Calculated properties

Interstitial N in Cd2GeSiP4 (I-4) was studied in r²SCAN, against HSE06's band edges, where its donor ionization energy ΔED from the conduction band edge equals 1.71 eV, its acceptor transition level relative to the valence band maximum equals 1.03 eV and its energy separation between the deepest defect level and the nearest band edge equals 1.03 eV.